Computed values

ordered In$_{0.5}$Al$_{0.5}$P in P$\bar{4}$m2, no. 115, +1.6% biaxial strain parallel to (100) by PBE+D3(BJ) => hole eff. mass (directional harmonic avg.) 0.255 mₑ, E$_{strain}$ 5.418 meV atom⁻¹, mean in-plane stress σ$_∥$ (positive = tensile) 2.318 GPa
CdTe, (110) film, about 9 Å thick by PBE => computed VBM–CBM gap 1.35 eV
MgCoGe in P4/nmm, (001) surface by RPBE => E$_{ads}$(C) from RPBE 3.47 eV, RPBE-calculated adsorption energy E$_{ads}$ for CH$_3$ 0.77 eV, relative adsorption energy E$_{ad}$(C) − E$_{ad}$(CH$_3$) at the RPBE level 2.70 eV
FeRuIr in P2/m by r²SCAN => volumetric mass density 14.41 g cm⁻³, E$_{coh}$ 6.10 eV/atom, DOS at E$_F$ 0.63 per eV per atom
ordered Hf$_{0.5}$Zr$_{0.5}$C in P4/mmm, no. 123 by r²SCAN => V/N 12.8 A^3/atom
Rb$_2$BeO$_2$ (rubidium beryllium oxide) in P2$_1$/c, no. 14 by r²SCAN => magnetic moment per atom 0.00 μB/atom
B2 IrAl in Pm$\bar{3}$m, no. 221, -1.5% biaxial strain parallel to (001) by PBEsol => V/N 13.2 A^3/atom
C in Fd-3m, -1.6% biaxial strain in the (001) plane by SCC-DFTB (tight binding) => hole eff. mass (directional harmonic avg.) 0.427 mₑ, E$_{strain}$ 12.17 meV atom⁻¹, mean in-plane stress σ$_∥$ (positive = tensile) -22.32 GPa [lab value: unstrained C (diamond, Fd-3m): hole mass 0.75 m_e (300 K, density-of-states)]
Hf-Co-Ir-Bi compound Hf$_2$CoIrBi$_2$ in I$\bar{4}$2d, no. 122 by HSE06 => computed VBM–CBM gap 0.96 eV
Tl2CoPdF6 in P4/mmm by r²SCAN+U => V/N 15.0 A^3/atom
TlSr$_2$TaO$_6$ (thallium strontium tantalum oxide) in C2/m, no. 12 by r²SCANh => V/N 13.9 A^3/atom
HgPd2Se3 in P-3m1 by r²SCAN+rVV10 => photon-energy span of the hyperbolic band 0.00 eV, CIE 1976 a,b chroma 3, perceptual lightness L* 80, a* (CIE 1976 L*a*b*) 2, colour coordinate b* -3, minimum plasma energy over polarizations 1.44 eV